Calculated properties

Formula  Symmetry  System  Functional  Result
Cu2ZnGeSe4 (001) [I-42m]/SrTiO3 (100) [Pm-3m] heterojunction  -  -  r2SCAN+rVV10 with HSE06 band edges  valence band step from SrTiO3 to Cu2ZnGeSe4 1.81 eV; conduction band step from SrTiO3 to Cu2ZnGeSe4 -0.734 eV
MnFeCo3Ni3  Cccm, No. 66  biaxially strained by +1% in the (001) plane  DFT-PBEsol  electronic density of states near the Fermi level (within about 0.4 eV) 1.247 states/eV per atom; degree of spin polarisation around EF -5.85 %; maximum atom-resolved spin moment 2.660 μ_B; ΔE vs. the undeformed cell 1.383 meV atom⁻¹; ⟨σ∥⟩ (tension positive) 1.976 GPa